Computed values

Calculations on InSc3O in Pm-3m with r2SCAN yield a shear modulus G of 68 GPa and an elastic modulus of 168 GPa.

With r2SCAN+rVV10, we obtain for VCsN2 in Fd-3m a shear modulus G of 51 GPa and an elastic modulus of 133 GPa.